Simulation summary

r²SCAN+U predicts that Tc3Mo2Ba6O18 (space group #166) has a theoretical band gap of 0.96 eV.
r²SCAN+rVV10 gives GeSe (space group Cmc21) a density of 5.28 g/cm³, an energy above competing phases of 36 meV/atom and a cohesive energy of 3.59 eV/atom. Measurements on GeSe (Pnma) find a cohesive energy of 642 kJ/mol (heats of formation). Measurements on GeSe (orthorhombic, Pnma) find a density of 5.56 g/cm³.